Calculated properties

Within r2SCAN+rVV10, CdCu<sub>2</sub>S<sub>2</sub>SnTe<sub>2</sub> (Fmm2) is found to have a V/N of 25 Å³/atom.
stannite Cu<sub>2</sub>HgSiTe<sub>4</sub> was studied in r2SCAN+rVV10, where its V/N equals 28 Å³/atom.
Within r2SCAN+rVV10, B<sub>4</sub>Ba<sub>2</sub>CuIr<sub>2</sub>Rh (C222) is found to have a V/N of 17 Å³/atom.
TaTi (Pm-3m) ((1,1) superlattice) was studied in PET-MAD-S 1.6 (machine-learned potential), where its V/N equals 17 Å³/atom.